First-principles data

Mg3ZnSe4 (space group Cm, no. 8) was studied in PBEsol+U, where its unit cell volume equals 401.0 Å³, its number of formula units Z equals 2 and its volume per atom equals 25.06 Å³.
Within r2SCAN, BaCo2S3 (space group Cmcm, no. 63) is found to have a conventional cell volume (24 atoms) of 530.6 Å³.
Within PBEsol, Pb3C2Ge (space group P3m1, no. 156) is found to have a unit cell volume (Z = 1) of 133.7 Å³ and a volume per atom of 22.29 Å³.
Y4Ga2O (space group P21/m) was studied in r2SCAN, where its volume of the conventional unit cell (Z = 2) equals 341.6 Å³.
Ag2TeI4 (space group I4/m) was studied in r2SCAN, where its unit-cell volume equals 522.5 Å³ and its number of atoms in the cell equals 14.
Within r2SCAN, AgAuF3 (space group P21/c, no. 14) is found to have a volume of the unit cell of 295.0 Å³, a number of atoms in the cell of 20 and a volume per atom of 14.75 Å³.
Within MACE-MPA-0 (machine-learned potential), ordered Ba0.5Sr0.5AgGa3 (space group Amm2, no. 38) is found to have a cell volume (20 atoms) of 458.3 Å³ and a volume per atom of 22.91 Å³.
Within PBE, W4Ag (space group I4/mmm) is found to have a conventional cell volume of 165.5 Å³, a number of atoms in the cell of 10 and a volume per atom of 16.55 Å³.
Li2Nb2Se3Te (space group P3m1, no. 156) was studied in PBEsol, where its cell volume equals 149.7 Å³ and its number of formula units Z equals 1.
Within PBEsol, LaPtSb (space group P3m1, no. 156) is found to have a unit-cell volume (Z = 1) of 74.08 Å³ and a volume per atom of 24.69 Å³.
Li4BaN2 (space group I41/amd, no. 141) was studied in PBEsol+D3, where its cell volume V (Z = 4) equals 407.4 Å³.
BaGe2Br6 (space group C2/m, no. 12) was studied in rVV10, where its unit cell volume equals 607.7 Å³ and its number of formula units Z equals 2.
Mo2IrCu2Pt3 (space group Pmm2, no. 25) was studied in HSE06, where its volume of the unit cell (Z = 1) equals 114.1 Å³.
Within SG4, TlAlS2 (space group I4/mcm, no. 140) is found to have a unit-cell volume of 379.4 Å³, a number of formula units Z of 4 and a volume per atom of 23.71 Å³.
Within PBEsol, ordered Ga0.5In0.5Sb (space group P3m1, no. 156) is found to have a volume of the conventional unit cell of 253.0 Å³ and a number of atoms in the cell of 8.
Within PET-OMat-S (machine-learned potential), ordered Sn0.125Si0.875 (space group R3, no. 146) is found to have a unit cell volume (hexagonal axes, 24 atoms) of 476.4 Å³ and a volume per atom of 19.85 Å³.
Within r2SCAN, NiPd6InTe (space group P4/mmm, no. 123) is found to have a unit-cell volume (18 atoms) of 297.9 Å³.
Within LAK, huntite-type gadolinium iron borate is found to have a volume of the conventional unit cell (hexagonal axes, 60 atoms) of 613.8 Å³ and a volume per atom of 10.23 Å³.
K2NaCuF6 (space group Fm-3m, no. 225) was studied in HSE06, where its unit cell volume (40 atoms) equals 564.6 Å³.
Within MACE-MPA-0 (machine-learned potential), Zr5C2As3 (space group R-3m, no. 166) is found to have a unit cell volume (hexagonal axes) of 514.8 Å³, a number of formula units Z of 3 and a volume per atom of 17.16 Å³.
Within LDA, Sc2GaN3 (space group I4/mmm, no. 139) is found to have a unit cell volume (Z = 2) of 125.2 Å³ and a volume per atom of 10.44 Å³.
Within r2SCAN+rVV10, NaRh2NbO6 (space group P21/m) is found to have a conventional cell volume (Z = 2) of 212.2 Å³.
CdMg4S2Te3 (space group Cm, no. 8) was studied in r2SCAN, where its volume of the conventional unit cell equals 585.0 Å³ and its number of formula units Z equals 2.
Within r2SCAN, Ni4CuIn5 (space group P3m1, no. 156) is found to have a volume of the conventional unit cell of 169.3 Å³ and a number of atoms in the cell of 10.